Computed values

[r²SCAN] ReTa on amorphous HfO2 (remark: a learned potential made the glass): work function of the separated electrode = 4.03 eV, unrelaxed interfacial separation energy per unit area = 3.49 J/m^2
[r²SCAN] CuW on amorphous Al2O3 (remark: a learned potential made the glass): work function of the separated electrode = 4.103 eV, unrelaxed interfacial separation energy per unit area = 1.469 J/m^2